{"compound": "CuNi", "space_group": "Pm-3m", "method": "optB86b-vdW", "magnetic moment per atom [μ_B/atom]": 0.1}
{"compound": "NbSe3", "space_group": "P21/m", "method": "BEEF-vdW", "magnetic moment per atom [μ_B/atom]": 0.0}
{"compound": "CrYO4F", "space_group": "C2/m", "method": "DFT-r2SCAN", "magnetic moment per atom [μ_B/atom]": 0.0}
{"compound": "Sn15Mg16AsO48", "space_group": "R3", "method": "r2SCANh", "remark": "the magnetic order is undecided", "magnetic moment per atom [μ_B/atom]": 0.0}
{"compound": "IrNiCo", "space_group": "C2/m", "method": "DFT-r2SCAN", "magnetic moment per atom [μ_B/atom]": 1.2}
{"compound": "GdAg2In", "space_group": "Fm-3m", "method": "DFT-PBEsol", "magnetic moment per atom [μ_B/atom]": 1.8}
{"compound": "La3FeGaS7", "space_group": "P63", "method": "DFT-r2SCAN", "magnetic moment per atom [μ_B/atom]": 0.0}
{"compound": "PaCF", "space_group": "C2/m", "method": "DFT-r2SCAN", "magnetic moment per atom [μ_B/atom]": 0.0}
{"compound": "Gd2CuO4", "space_group": "I4/mmm", "method": "optB86b-vdW+U+SOC", "magnetic moment per atom [μ_B/atom]": 2.0}
{"compound": "MnLu4S7", "space_group": "Cm", "method": "DFT-r2SCAN", "magnetic moment per atom [μ_B/atom]": 0.0}
{"compound": "NbBiSbSe6", "space_group": "P1", "method": "r2SCAN+rVV10", "magnetic moment per atom [μ_B/atom]": 0.0}
{"compound": "Al4RuMo2B2", "space_group": "I-4m2", "method": "DFT-r2SCAN", "magnetic moment per atom [μ_B/atom]": 0.0}